Simulation summary

Crystal  Space group  Theory  5p orbital population per Ba atom (occupied states)  DOS-weighted average of E − E_VBM over occupied Ba 5p states [eV]  6s orbital population per Pb atom (occupied states)  DOS-weighted average of E − E_VBM over occupied Pb 6s states [eV]  6p orbital population per Pb atom (occupied states)  DOS-weighted average of E − E_VBM over occupied Pb 6p states [eV]
BaPb(SO₄)₂  Pmc2₁, No. 26  r2SCAN  6.0  -9.92  2.0  -4.85  0.7  -3.94